Calculated properties

r2SCAN + SOC gives hafnium(IV) sulfide (HfS<sub>2</sub>) (Fd-3m) (remark: The undoped crystal's own electrons and holes change the coefficient by 10 μV/K or more up to 10¹⁸ per cm³ at 900 K, and the second set's often at heavier doping and lower temperature too. Those values hang on the gap, and on giving electrons and holes the same relaxation time. r2SCAN usually makes a gap too narrow. HSE06 gives these bands a gap of 1.37 eV) a undoped conductivity over relaxation time (600 K) of 0.0011 ×10¹⁸ per Ω m s and a undoped conductivity over relaxation time (900 K) of 0.037 ×10¹⁸ per Ω m s.
r2SCAN + SOC predicts that Ga2Te2Se (Cc) has a undoped conductivity over relaxation time (600 K) of 1.1e-05 ×10¹⁸ per Ω m s and a undoped conductivity over relaxation time (900 K) of 0.0018 ×10¹⁸ per Ω m s.
r2SCAN + SOC predicts that WMo<sub>2</sub>Te<sub>2</sub>Se<sub>4</sub> (P3m1) (remark: The undoped crystal's own electrons and holes change the coefficient by 10 μV/K or more up to 10¹⁹ per cm³ at 600 K and up to 10²⁰ at 900 K, and the second set's often at heavier doping and lower temperature too. Those values, of which some even have their sign reversed, hang on the gap, and on giving electrons and holes the same relaxation time. r2SCAN usually makes a gap too narrow. HSE06 gives these bands a gap of 0.69 eV) has a undoped conductivity over relaxation time (a, 300 K) of 0.00010 ×10¹⁸ per Ω m s, a undoped conductivity over relaxation time (a, 600 K) of 0.055 ×10¹⁸ per Ω m s and a undoped conductivity over relaxation time (a, 900 K) of 0.52 ×10¹⁸ per Ω m s.
HSE06 + SOC gives Ca<sub>2</sub>W<sub>3</sub>O<sub>8</sub> (Cm) a undoped conductivity over relaxation time (900 K) of 7.2e-05 ×10¹⁸ per Ω m s.
HSE06 + SOC gives CuScTe<sub>2</sub> (C2/m) a undoped conductivity over relaxation time (best conducting, 300 K) of 0.00021 ×10¹⁸ per Ω m s, a undoped conductivity over relaxation time (best conducting, 600 K) of 0.061 ×10¹⁸ per Ω m s, a undoped conductivity over relaxation time (best conducting, 900 K) of 0.58 ×10¹⁸ per Ω m s, a undoped conductivity over relaxation time (second, 300 K) of 0.00019 ×10¹⁸ per Ω m s, a undoped conductivity over relaxation time (second, 600 K) of 0.056 ×10¹⁸ per Ω m s and a undoped conductivity over relaxation time (second, 900 K) of 0.50 ×10¹⁸ per Ω m s.
HSE06 + SOC predicts that SrMgBiF (P4/nmm) has a undoped conductivity over relaxation time (600 K) of 0.0023 ×10¹⁸ per Ω m s and a undoped conductivity over relaxation time (900 K) of 0.051 ×10¹⁸ per Ω m s.
HSE06 + SOC predicts that NbRhGe (Pnma) has a undoped conductivity over relaxation time (a, 300 K) of 51 ×10¹⁸ per Ω m s, a undoped conductivity over relaxation time (a, 600 K) of 53 ×10¹⁸ per Ω m s, a undoped conductivity over relaxation time (a, 900 K) of 56 ×10¹⁸ per Ω m s, a undoped conductivity over relaxation time (b, 300 K) of 66 ×10¹⁸ per Ω m s, a undoped conductivity over relaxation time (b, 600 K) of 71 ×10¹⁸ per Ω m s and a undoped conductivity over relaxation time (b, 900 K) of 79 ×10¹⁸ per Ω m s.
r2SCAN + SOC predicts that Ag<sub>2</sub>SiP<sub>2</sub> (I-42d) (remark: The undoped crystal's own electrons and holes change the coefficient by 10 μV/K or more up to 10¹⁸ per cm³ at 600 K and up to 10¹⁹ at 900 K, and the second set's often at heavier doping and lower temperature too. Those values, of which some even have their sign reversed, hang on the gap, and on giving electrons and holes the same relaxation time. r2SCAN usually makes a gap too narrow. HSE06 gives these bands a gap of 0.62 eV) has a undoped conductivity over relaxation time (300 K) of 0.0013 ×10¹⁸ per Ω m s, a undoped conductivity over relaxation time (600 K) of 0.10 ×10¹⁸ per Ω m s and a undoped conductivity over relaxation time (900 K) of 0.54 ×10¹⁸ per Ω m s.